DFT results

Task: estimate the r2SCAN+rVV10 result for USb (Pm-3m, No. 221) (remark: without LO-TO splitting).
Answer: highest Γ-point phonon frequency 114 cm⁻¹

Q: What does r2SCAN+U give for AlMnO3 (P-1, No. 2)?
A: The square root of the per-axis mean-square displacement (MSD) of Mn at 298 K is 0.058 Å, the square root of the per-axis mean-square displacement (MSD) of Al at 298 K is 0.058 Å and the square root of the per-axis mean-square displacement (MSD) of O at 298 K is 0.065 Å.